According to DFT (r2SCAN), the barium magnesium zinc silicide Ba₂MgZn₄Si₃ (space group P4̄m2) has a bulk elastic modulus of 58 GPa.
According to DFT-PBEsol, Ba₄Po₃S (space group Pm3̄m) has a bulk elastic modulus of 31 GPa.